{"formula": "monoclinic C12H12CoN8O2", "sg": "P2_1/c, #14", "xc": "r²SCAN+rVV10 shifted to the HSE06 gap", "direct absorption onset at α = 1 μm⁻¹ [eV]": 3.60, "computed absorption threshold measured from the band-gap energy [eV]": 0.07, "direct absorption onset at α = 10 μm⁻¹ [eV]": 4.27, "coefficient of direct absorption for 589 nm light [per μm]": 0.00, "ideal PCE at 0.5 μm absorber thickness (direct transitions only) [%]": 0.7}
{"formula": "trigonal InScMnF6", "sg": "P312, #149", "xc": "r²SCAN+U shifted to the HSE06 gap", "direct absorption onset at α = 1 μm⁻¹ [eV]": 5.14, "computed absorption threshold measured from the band-gap energy [eV]": 0.36, "direct absorption onset at α = 10 μm⁻¹ [eV]": 5.19, "coefficient of direct absorption for 589 nm light [per μm]": 0.00, "ideal PCE at 0.5 μm absorber thickness (direct transitions only) [%]": 0.0}
{"formula": "monoclinic PmLa2Rb3Se6", "sg": "C2/m, #12", "xc": "r²SCAN+rVV10 shifted to the HSE06 gap", "remark": "4f levels left out", "direct absorption onset at α = 1 μm⁻¹ [eV]": 3.30, "computed absorption threshold measured from the band-gap energy [eV]": 0.41, "direct absorption onset at α = 10 μm⁻¹ [eV]": 3.41, "coefficient of direct absorption for 589 nm light [per μm]": 0.00, "ideal PCE at 0.5 μm absorber thickness (direct transitions only) [%]": 2.0}
{"formula": "Mg2NbVO6", "sg": "R3", "xc": "r²SCAN+U shifted to the HSE06 gap", "direct absorption onset at α = 1 μm⁻¹ [eV]": 2.97, "computed absorption threshold measured from the band-gap energy [eV]": 0.13, "direct absorption onset at α = 10 μm⁻¹ [eV]": 3.69, "coefficient of direct absorption for 589 nm light [per μm]": 0.00, "ideal PCE at 0.5 μm absorber thickness (direct transitions only) [%]": 4.1}
{"formula": "RbLi(BH4)2", "sg": "Cmc21", "xc": "r²SCAN shifted to the HSE06 gap", "direct absorption onset at α = 1 μm⁻¹ [eV]": 7.63, "computed absorption threshold measured from the band-gap energy [eV]": 0.53, "direct absorption onset at α = 10 μm⁻¹ [eV]": 8.20, "coefficient of direct absorption for 589 nm light [per μm]": 0.00, "ideal PCE at 0.5 μm absorber thickness (direct transitions only) [%]": 0.0}
{"formula": "monoclinic TaLiSiO5", "sg": "P2_1/c, #14", "xc": "r²SCAN shifted to the HSE06 gap", "direct absorption onset at α = 1 μm⁻¹ [eV]": 5.89, "computed absorption threshold measured from the band-gap energy [eV]": 0.36, "direct absorption onset at α = 10 μm⁻¹ [eV]": 6.11, "coefficient of direct absorption for 589 nm light [per μm]": 0.00, "ideal PCE at 0.5 μm absorber thickness (direct transitions only) [%]": 0.0}
{"formula": "orthorhombic sulfur(IV) oxide", "sg": "Aea2, #41", "xc": "r²SCAN+rVV10 shifted to the HSE06 gap", "direct absorption onset at α = 1 μm⁻¹ [eV]": 4.87, "computed absorption threshold measured from the band-gap energy [eV]": 0.78, "direct absorption onset at α = 10 μm⁻¹ [eV]": 5.03, "coefficient of direct absorption for 589 nm light [per μm]": 0.00, "ideal PCE at 0.5 μm absorber thickness (direct transitions only) [%]": 0.0}
{"formula": "monoclinic PaGeO4Br", "sg": "C2/m, #12", "xc": "r²SCAN shifted to the HSE06 gap", "direct absorption onset at α = 1 μm⁻¹ [eV]": 3.30, "computed absorption threshold measured from the band-gap energy [eV]": 0.26, "direct absorption onset at α = 10 μm⁻¹ [eV]": 3.61, "coefficient of direct absorption for 589 nm light [per μm]": 0.00, "ideal PCE at 0.5 μm absorber thickness (direct transitions only) [%]": 2.9}
{"formula": "triclinic C17H12Cl2FeO", "sg": "P-1, #2", "xc": "r²SCAN+rVV10 shifted to the HSE06 gap", "direct absorption onset at α = 1 μm⁻¹ [eV]": 3.31, "computed absorption threshold measured from the band-gap energy [eV]": 0.02, "direct absorption onset at α = 10 μm⁻¹ [eV]": 3.41, "coefficient of direct absorption for 589 nm light [per μm]": 0.00, "ideal PCE at 0.5 μm absorber thickness (direct transitions only) [%]": 1.6}
{"formula": "monoclinic AlSO4F", "sg": "C2/c, #15", "xc": "r²SCAN shifted to the HSE06 gap", "direct absorption onset at α = 1 μm⁻¹ [eV]": 9.66, "computed absorption threshold measured from the band-gap energy [eV]": 1.24, "direct absorption onset at α = 10 μm⁻¹ [eV]": 10.28, "coefficient of direct absorption for 589 nm light [per μm]": 0.00, "ideal PCE at 0.5 μm absorber thickness (direct transitions only) [%]": 0.0}
{"formula": "tetragonal WRaO4", "sg": "I4_1/a, #88", "xc": "r²SCAN shifted to the HSE06 gap", "direct absorption onset at α = 1 μm⁻¹ [eV]": 6.55, "computed absorption threshold measured from the band-gap energy [eV]": 0.12, "direct absorption onset at α = 10 μm⁻¹ [eV]": 6.66, "coefficient of direct absorption for 589 nm light [per μm]": 0.00, "ideal PCE at 0.5 μm absorber thickness (direct transitions only) [%]": 0.0}
{"formula": "C15H12ClN5O", "sg": "P21", "xc": "r²SCAN+rVV10 shifted to the HSE06 gap", "direct absorption onset at α = 1 μm⁻¹ [eV]": 3.89, "computed absorption threshold measured from the band-gap energy [eV]": 0.09, "direct absorption onset at α = 10 μm⁻¹ [eV]": 3.99, "coefficient of direct absorption for 589 nm light [per μm]": 0.00, "ideal PCE at 0.5 μm absorber thickness (direct transitions only) [%]": 0.1}